{"compound": "Sr2Ni2S5O", "space_group": "Amm2", "method": "PBEsol", "unit cell volume (20 atoms) [Å³]": 356.5}
{"compound": "W3MoTe8", "space_group": "P-6m2", "method": "r2SCAN+rVV10", "unit cell volume (12 atoms) [Å³]": 308.3}
{"compound": "orthorhombic CdZnSe₂", "space_group": "Pmc2₁", "method": "OFR2", "unit cell volume [Å³]": 201.2, "number of formula units Z": 2, "volume per atom [Å³]": 25.15}
{"compound": "tetragonal ZrV₂Si₂", "space_group": "I4/mmm", "method": "PBEsol", "unit cell volume [Å³]": 149.4, "number of formula units Z": 2, "volume per atom [Å³]": 14.94}
{"compound": "AgPb", "space_group": "Pm-3m", "method": "SevenNet-l3i5 (machine-learned potential)", "unit cell volume (Z = 1) [Å³]": 50.08, "volume per atom [Å³]": 25.04}
{"compound": "trigonal TaMoTiC₃", "space_group": "P3m1", "method": "PET-OMat-S (machine-learned potential)", "unit cell volume (Z = 1) [Å³]": 63.74}
{"compound": "monoclinic Sc₆BiSe₃", "space_group": "P2₁/m", "method": "r2SCAN", "unit cell volume (20 atoms) [Å³]": 454.2, "volume per atom [Å³]": 22.71}
{"compound": "rhombohedral Al₅N₃As₂", "space_group": "R3m", "method": "PET-OMat-S (machine-learned potential)", "unit cell volume (hexagonal axes) [Å³]": 430.8, "number of atoms in the cell": 30}